Q: What does PET-MAD-S 1.6+D3(BJ) (machine-learned potential) give for cubic LiNbIrTl (F-43m, cubic)?
A: The formation energy per atom is -0.2 eV per atom.

Task: estimate the HSE06+D3 result for orthorhombic LuScTe2BrCl (Pmm2, orthorhombic) (+3% biaxial strain in the (001) plane, other dimensions held).
Answer: lowest optical phonon frequency at Γ (imaginary shown as negative) 50.71 cm^-1

Task: estimate the PBEsol result for orthorhombic AuGa (011) (Pnma, orthorhombic).
Answer: WF 4.4 eV

Q: What does PBEsol give for orthorhombic CaCu2SiS2Se2 (Fmm2, orthorhombic) (remark: doubtful: it relaxed to a cell whose proportions differ from the given one's by over 8%; without LO-TO splitting)?
A: The highest-frequency Γ mode without LO–TO splitting is 497 cm^-1.

Q: What does r2SCAN give for AlTaO4 (Pbcn)?
A: The B/G is 1.83, the longitudinal acoustic velocity is 7.76 km s⁻¹, the shear-wave speed cs is 4.36 km s⁻¹, the mean sound speed is 4.85 km s⁻¹, the Debye temperature is 671 K and the lower limit of lattice thermal conductivity is 2.0 W/(m·K).

Task: estimate the r2SCAN+rVV10 result for hexagonal Pr2Co2I (P63/mmc, hexagonal).
Answer: Pr 5d projected DOS at the Fermi level (states/eV per Pr atom) 0.69, Co 3d projected DOS at the Fermi level (states/eV per Co atom) 0.53 and I 5p projected DOS at the Fermi level (states/eV per I atom) 0.032

Task: estimate the HSE06 + spin-orbit coupling result for monoclinic BiSe2 (C2/m, monoclinic).
Answer: undoped Seebeck coefficient at 600 K -16 μV K⁻¹ and undoped Seebeck coefficient at 900 K 20 μV K⁻¹

Task: estimate the r2SCAN result for a nearest-neighbor H(i)–In(Zn) pair in ZnSe.
Answer: metastable (+/2+) level relative to the valence band maximum 1.17 eV and metastable (0/+) level relative to the valence band maximum 0.18 eV

Q: What does r2SCAN give for orthorhombic Mn3C (Cmcm, orthorhombic)?
A: The imaginary dielectric function ε2 (interband only) at 0.5 eV is 39, the imaginary dielectric function ε2 (interband only) at 0.75 eV is 31, the imaginary dielectric function ε2 (interband only) at 1 eV is 27, the imaginary dielectric function ε2 (interband only) at 1.25 eV is 27, the imaginary dielectric function ε2 (interband only) at 1.5 eV is 25 and the imaginary dielectric function ε2 (interband only) at 2 eV is 22.

Task: estimate the LDA+SOC result for cubic FrBiN2 (Fd-3m, cubic) (on the lattice of FrNbN2).
Answer: lowest optical phonon frequency at Γ (imaginary shown as negative) -340.5 cm^-1

Q: What does r2SCAN shifted to the HSE06 gap give for cubic Tm2S3 (Ia-3, cubic)?
A: The threshold energy for direct absorption of 10 per micrometer is 4.12 eV, the α_dir(589 nm) is 0.00 per μm and the ideal PCE at 0.5 μm absorber thickness (direct transitions only) is 0.3 %.

Task: estimate the r2SCAN result for orthorhombic Co2Al (Pnma, orthorhombic).
Answer: formation energy per atom -0.2 eV per atom

Q: What does r2SCAN give for ilmenite NaSbO3 (R-3)?
A: The DOS effective mass md* of the conduction band is 0.42 m0, the effective density of states for electrons at T = 300 K is 6.8e+18 cm⁻³, the spacing of the two lowest CBs is 3.19 eV, the effective mass of holes is 9.9 m0, the m*_DOS,h is 21 m0 and the VB effective density of states at 300 K is 2.4e+21 cm⁻³.

Task: estimate the r2SCAN result for tetragonal Sc5ZrIr4 (P4/mmm, tetragonal).
Answer: rigidity modulus 61.5 GPa, Young's modulus 159 GPa, Poisson ratio (ν) 0.30, calculated density 10 g/cm³, bulk modulus under hydrostatic loading 128 GPa and universal elastic anisotropy index 0.41

Task: estimate the r2SCAN result for cubic Co2GeS4 (Fd-3m, cubic) (remark: metallic, and in good metals electrons carry most of the heat).
Answer: B/G 3.37, longitudinal acoustic velocity 5.51 km s⁻¹, shear-wave speed cs 2.54 km s⁻¹, mean sound speed 2.86 km s⁻¹, Debye temperature 335 K and lower limit of lattice thermal conductivity 0.91 W/(m·K)

Task: estimate the r2SCAN+rVV10 and r2SCAN result for As2Se3 (R-3m).
Answer: Frohlich constant for electrons 0.406, electron polaron binding energy 7.7 meV, e⁻ polaron eff. mass 0.15 m0 and mean energy of the longitudinal polar phonons 20 meV

Task: estimate the r2SCAN result for monoclinic In2Sc3GaN6 (Pm, monoclinic).
Answer: compression modulus 195 GPa

Task: estimate the r2SCAN result for Y4Ir4Ga (C2/m).
Answer: 400–700 nm absorption cross section per volume of a sphere in water in the small-particle limit 15 μm²/μm³ and 700–1350 nm absorption cross section per volume of a sphere in water in the small-particle limit 4.8 μm²/μm³

Task: estimate the r2SCAN result for ThCr2Si2-type SmIr2Si2.
Answer: mean Bader charge on samarium atoms 1.65 e, mean Bader charge on iridium atoms -1.56 e and mean Bader charge on silicon atoms 0.73 e

Task: estimate the r2SCAN+rVV10 shifted to the HSE06 gap result for SrLaAsSe (R3m).
Answer: long-wavelength index of refraction 2.77, electronic part of the relative permittivity (εel) 7.70, real refractive index (589 nm) 3.33, Δn(λ → ∞) 0.106, optical birefringence at 589 nm 0.008 and threshold energy for direct absorption of 1 per micrometer 1.71 eV

Q: What does HSE06 give for orthorhombic ordered In0.8Ga0.2P0.8As0.2 (010) (Imm2, orthorhombic) (6.2 Å film) (remark: doubtful: it includes the strain energy of another functional's geometry)?
A: The γ_surf is 0.7 J/m².

Q: What does r2SCAN give for the point defect Mo(Si) in orthorhombic CuSiO3 (Pmma, orthorhombic) (1 in 8) (remark: not the ground state; doubtful: it includes the strain energy of another functional's geometry)?
A: The energy of substitution is 4.4 eV.

Q: What does r2SCAN give for tetragonal HfNbFe2 (P4/mmm, tetragonal)?
A: The magnitude of the spin contribution to the iron magnetic moment in the presence of SOC is 1.55 μ_B.

Task: estimate the r2SCAN + spin-orbit coupling result for tetragonal MgBeSi2As4 (I-4, tetragonal).
Answer: a-axis electrical conductivity per relaxation time σ/τ of the undoped material at 900 K 0.0016 ×10¹⁸ per Ω m s and ratio of c-axis electrical conductivity to relaxation time at 900 K without doping 0.0013 ×10¹⁸ per Ω m s

Task: estimate the r2SCAN with HSE06's shift result for amorphous Ge27Sb25S24Se24 (remark: a learned potential made the glass; this method failed a lab check: Tauc gap, between like materials).
Answer: calculated optical gap E_opt from Tauc extrapolation 0.935 eV

Task: estimate the r2SCAN+rVV10 result for rhombohedral Tl4Pm3HoS8 (R-3m, rhombohedral) (remark: 4f levels left out).
Answer: convex hull distance ΔE_hull 3 meV atom⁻¹, calculated density 6.49 g/cm³ and formation enthalpy with spin-orbit coupling -1.668 eV per atom

Q: What does r2SCAN+rVV10 with HSE06 band edges give for Amm2 KNbO3(010) on Pbam PbZrO3(001)?
A: The valence band step from the substrate to the film is -2.66 eV and the conduction band step from the substrate to the film is -2.90 eV.

Task: estimate the r2SCAN result for tetragonal Ti2VGaC (P4/mmm, tetragonal).
Answer: imaginary dielectric function ε2 (interband only) at 0.5 eV 46, imaginary dielectric function ε2 (interband only) at 0.75 eV 28, imaginary dielectric function ε2 (interband only) at 1 eV 25, imaginary dielectric function ε2 (interband only) at 1.25 eV 28, imaginary dielectric function ε2 (interband only) at 1.5 eV 22 and imaginary dielectric function ε2 (interband only) at 2 eV 18

Task: estimate the r2SCAN result for cubic Zr3Al2SiN (Fd-3m, cubic).
Answer: compression modulus 150 GPa

Q: What does r2SCAN give for monoclinic Sr4RhBi (C2/c, monoclinic)?
A: The logarithmic volume derivative of the magnetic moment is -0.28 and the bulk modulus under hydrostatic loading is 22.1 GPa.

Q: What does HSE06 give for C24H32Cl4N8O2Pt (P-1)?
A: The calculated smallest direct gap is 2.86 eV, the calculated band gap including spin-orbit coupling is 2.91 eV and the calculated lowest direct bandgap including spin-orbit interaction is 2.91 eV.

Task: estimate the r2SCAN result for Ca2NiIr3As4 (P-4m2).
Answer: unscreened Drude plasma frequency ħω_p 3.92 eV, lowest bare plasma energy over all polarisations 2.15 eV, lowest plasmon frequency 19.10 eV, −ε′/ε″ (633 nm) 0.35, opaque-surface solar absorptance α_sol 43 % and visible light transmittance of a 10 nm film 41 %